DFT results

Crystal; Symmetry; System; Method; Adsorption energy of S by a learned potential, on a structure that it relaxed and DFT didn't [eV]
Co4Fe; I4/m; (310) surface; learned potential, on a structure that it relaxed and DFT didn't; -2.30